{"formula": "tetragonal BaCu₂GeO₄", "sg": "I4₁/acd", "case": "temperature: 300", "xc": "Boltzmann equation in PET-MAD, on a structure that the potential relaxed and DFT didn't", "coherence fraction κC/κL at 300 K (MLIP, BTE) [%]": 30.86, "four-phonon scattering fraction for heat-carrying phonons at 300 K (BTE, MLIP) [%]": 9.7, "mean free path above which phonons carry half of the heat at 300 K (Boltzmann transport, machine-learned potential) [nm]": 6.8, "aa component of the lattice thermal conductivity tensor at 300 K (phonon Boltzmann equation, ML interatomic potential) [W/(m K)]": 1.23, "phononic thermal conductivity κph parallel to the crystallographic b axis at 300 K from the BTE with a machine learning potential (MLP) [W/(m K)]": 1.23, "MLIP-based BTE lattice thermal conductivity along c at 300 K [W/(m K)]": 2.01}
{"formula": "orthorhombic copper oxide (CuO)", "sg": "Cccm", "case": "temperature: 300", "xc": "Boltzmann equation in PET-MAD, on a structure that the potential relaxed and DFT didn't", "coherence fraction κC/κL at 300 K (MLIP, BTE) [%]": 1.24, "four-phonon scattering fraction for heat-carrying phonons at 300 K (BTE, MLIP) [%]": 9.9, "mean free path above which phonons carry half of the heat at 300 K (Boltzmann transport, machine-learned potential) [nm]": 64.9, "aa component of the lattice thermal conductivity tensor at 300 K (phonon Boltzmann equation, ML interatomic potential) [W/(m K)]": 33.88, "phononic thermal conductivity κph parallel to the crystallographic b axis at 300 K from the BTE with a machine learning potential (MLP) [W/(m K)]": 37.13, "MLIP-based BTE lattice thermal conductivity along c at 300 K [W/(m K)]": 25.84, "experimental value": "CuO (C2/c): thermal conductivity 17.7 W/(m K) (ceramic, 310.9 K), thermal conductivity 17.7 W/(m K) (ceramic, 311 K, bulk density 6.76 g/cm3)"}
{"formula": "tetragonal ZnBeGeS₄", "sg": "I4̄", "case": "temperature: 300, grain: 20", "xc": "Boltzmann equation in PET-MAD, on a structure that the potential relaxed and DFT didn't", "coherence fraction κC/κL at 300 K (MLIP, BTE) [%]": 1.00, "four-phonon scattering fraction for heat-carrying phonons at 300 K (BTE, MLIP) [%]": 5.0, "mean free path above which phonons carry half of the heat at 300 K (Boltzmann transport, machine-learned potential) [nm]": 135.1, "aa component of the lattice thermal conductivity tensor at 300 K (phonon Boltzmann equation, ML interatomic potential) [W/(m K)]": 14.77, "phononic thermal conductivity κph parallel to the crystallographic b axis at 300 K from the BTE with a machine learning potential (MLP) [W/(m K)]": 14.77, "MLIP-based BTE lattice thermal conductivity along c at 300 K [W/(m K)]": 14.27}
{"formula": "cubic indium arsenide (InAs)", "sg": "Pa3̄", "case": "temperature: 300, grain: 50", "xc": "Boltzmann equation in PET-MAD, on a structure that the potential relaxed and DFT didn't", "coherence fraction κC/κL at 300 K (MLIP, BTE) [%]": 1.38, "four-phonon scattering fraction for heat-carrying phonons at 300 K (BTE, MLIP) [%]": 12.1, "mean free path above which phonons carry half of the heat at 300 K (Boltzmann transport, machine-learned potential) [nm]": 295.1, "aa component of the lattice thermal conductivity tensor at 300 K (phonon Boltzmann equation, ML interatomic potential) [W/(m K)]": 10.98, "phononic thermal conductivity κph parallel to the crystallographic b axis at 300 K from the BTE with a machine learning potential (MLP) [W/(m K)]": 10.98, "MLIP-based BTE lattice thermal conductivity along c at 300 K [W/(m K)]": 10.98, "experimental value": "InAs (zincblende, F-43m): thermal conductivity 27 W/(m K) (298 K)"}
{"formula": "GaAlO3", "sg": "R-3", "case": "temperature: 300", "xc": "Boltzmann equation in PET-MAD, on a structure that the potential relaxed and DFT didn't", "coherence fraction κC/κL at 300 K (MLIP, BTE) [%]": 3.12, "four-phonon scattering fraction for heat-carrying phonons at 300 K (BTE, MLIP) [%]": 3.4, "mean free path above which phonons carry half of the heat at 300 K (Boltzmann transport, machine-learned potential) [nm]": 51.9, "aa component of the lattice thermal conductivity tensor at 300 K (phonon Boltzmann equation, ML interatomic potential) [W/(m K)]": 14.41, "phononic thermal conductivity κph parallel to the crystallographic b axis at 300 K from the BTE with a machine learning potential (MLP) [W/(m K)]": 14.41, "MLIP-based BTE lattice thermal conductivity along c at 300 K [W/(m K)]": 16.76}
{"formula": "orthorhombic In₃AsP₂", "sg": "Imm2", "case": "temperature: 300", "xc": "Boltzmann equation in PET-MAD, on a structure that the potential relaxed and DFT didn't", "coherence fraction κC/κL at 300 K (MLIP, BTE) [%]": 0.26, "four-phonon scattering fraction for heat-carrying phonons at 300 K (BTE, MLIP) [%]": 25.8, "mean free path above which phonons carry half of the heat at 300 K (Boltzmann transport, machine-learned potential) [nm]": 888.9, "aa component of the lattice thermal conductivity tensor at 300 K (phonon Boltzmann equation, ML interatomic potential) [W/(m K)]": 38.18, "phononic thermal conductivity κph parallel to the crystallographic b axis at 300 K from the BTE with a machine learning potential (MLP) [W/(m K)]": 35.42, "MLIP-based BTE lattice thermal conductivity along c at 300 K [W/(m K)]": 35.00}
{"formula": "tetragonal HfZr₂GeO₈", "sg": "I4̄2m", "case": "temperature: 300", "xc": "Boltzmann equation in PET-MAD, on a structure that the potential relaxed and DFT didn't", "coherence fraction κC/κL at 300 K (MLIP, BTE) [%]": 9.61, "four-phonon scattering fraction for heat-carrying phonons at 300 K (BTE, MLIP) [%]": 8.6, "mean free path above which phonons carry half of the heat at 300 K (Boltzmann transport, machine-learned potential) [nm]": 14.1, "aa component of the lattice thermal conductivity tensor at 300 K (phonon Boltzmann equation, ML interatomic potential) [W/(m K)]": 5.02, "phononic thermal conductivity κph parallel to the crystallographic b axis at 300 K from the BTE with a machine learning potential (MLP) [W/(m K)]": 5.02, "MLIP-based BTE lattice thermal conductivity along c at 300 K [W/(m K)]": 4.03}
{"formula": "tetragonal lanthanum vanadium oxide (LaVO₄)", "sg": "I4₁/amd", "case": "temperature: 300", "xc": "Boltzmann equation in PET-MAD, on a structure that the potential relaxed and DFT didn't", "coherence fraction κC/κL at 300 K (MLIP, BTE) [%]": 4.48, "four-phonon scattering fraction for heat-carrying phonons at 300 K (BTE, MLIP) [%]": 12.1, "mean free path above which phonons carry half of the heat at 300 K (Boltzmann transport, machine-learned potential) [nm]": 29.8, "aa component of the lattice thermal conductivity tensor at 300 K (phonon Boltzmann equation, ML interatomic potential) [W/(m K)]": 5.78, "phononic thermal conductivity κph parallel to the crystallographic b axis at 300 K from the BTE with a machine learning potential (MLP) [W/(m K)]": 5.78, "MLIP-based BTE lattice thermal conductivity along c at 300 K [W/(m K)]": 10.22}
{"formula": "tetragonal mercury aluminum tin antimonide (HgAl₂SnSb₄)", "sg": "I4̄", "case": "temperature: 300", "xc": "Boltzmann equation in PET-MAD, on a structure that the potential relaxed and DFT didn't", "coherence fraction κC/κL at 300 K (MLIP, BTE) [%]": 1.17, "four-phonon scattering fraction for heat-carrying phonons at 300 K (BTE, MLIP) [%]": 20.0, "mean free path above which phonons carry half of the heat at 300 K (Boltzmann transport, machine-learned potential) [nm]": 154.4, "aa component of the lattice thermal conductivity tensor at 300 K (phonon Boltzmann equation, ML interatomic potential) [W/(m K)]": 4.21, "phononic thermal conductivity κph parallel to the crystallographic b axis at 300 K from the BTE with a machine learning potential (MLP) [W/(m K)]": 4.21, "MLIP-based BTE lattice thermal conductivity along c at 300 K [W/(m K)]": 3.60}
{"formula": "orthorhombic strontium molybdenum oxide (SrMo₂O₄)", "sg": "Pnma", "case": "temperature: 300", "xc": "Boltzmann equation in PET-OMat, on a structure that the potential relaxed and DFT didn't", "coherence fraction κC/κL at 300 K (MLIP, BTE) [%]": 4.19, "four-phonon scattering fraction for heat-carrying phonons at 300 K (BTE, MLIP) [%]": 4.8, "mean free path above which phonons carry half of the heat at 300 K (Boltzmann transport, machine-learned potential) [nm]": 38.8, "aa component of the lattice thermal conductivity tensor at 300 K (phonon Boltzmann equation, ML interatomic potential) [W/(m K)]": 6.20, "phononic thermal conductivity κph parallel to the crystallographic b axis at 300 K from the BTE with a machine learning potential (MLP) [W/(m K)]": 18.88, "MLIP-based BTE lattice thermal conductivity along c at 300 K [W/(m K)]": 6.72}